DFT results

With r2SCAN+U, we obtain for RaCeCl4 [C2/c] an energy above hull (E_hull) of 0.0 meV atom⁻¹ and a density of 4.47 g/cc.
With r2SCAN+U, we obtain for La2MgCrO6 [P-1] an energy above hull (E_hull) of 0.0 meV atom⁻¹ and a density of 6.35 g/cc.
Calculations on RbAuTe4 [C2/c] with r2SCAN+rVV10 yield an energy above hull (E_hull) of 43 meV atom⁻¹, a cohesion energy of 2.81 eV atom⁻¹, a density of 5.94 g/cc and a DFT+SOC formation energy of -0.367 eV atom⁻¹.
With r2SCAN+rVV10, we obtain for NaSrYCl6 [P-31c] an energy above hull (E_hull) of 37 meV atom⁻¹, a cohesion energy of 4.32 eV atom⁻¹ and a density of 2.67 g/cc.
Calculations on thallium molybdate [C2] with DFT-r2SCAN yield an energy above hull (E_hull) of 0.0 meV atom⁻¹, a cohesion energy of 4.70 eV atom⁻¹, a density of 6.91 g/cc and a DFT+SOC formation energy of -1.624 eV atom⁻¹.
With r2SCAN+rVV10, we obtain for Ce2H2IBr3 [P3m1] an energy above hull (E_hull) of 1 meV atom⁻¹, a cohesion energy of 4.07 eV atom⁻¹, a density of 5.24 g/cc and a DFT+SOC formation energy of -1.654 eV atom⁻¹.
Calculations on C32H24N6O2 [P-1] with r2SCAN+rVV10 yield an energy above hull (E_hull) of 227 meV atom⁻¹, a cohesion energy of 5.29 eV atom⁻¹ and a density of 1.47 g/cc.
With r2SCAN+rVV10, we obtain for Bi2SnS4 [R-3m] an energy above hull (E_hull) of 48 meV atom⁻¹, a cohesion energy of 3.41 eV atom⁻¹, a density of 6.16 g/cc and a DFT+SOC formation energy of -0.336 eV atom⁻¹.